| crystal | theory | bulk modulus K [GPa] | lab value |
|---|---|---|---|
| CuAu-ordered CuAlSe₂ | r²SCAN+rVV10 | 31 | CuAlSe2 (chalcopyrite, I-42d): bulk modulus = 84 GPa |